{"formula": "Cd1 Pb3 S1 Se3", "sg": "Cm", "xc": "SG4", "unit cell volume (16 atoms) [Å³]": 415.4}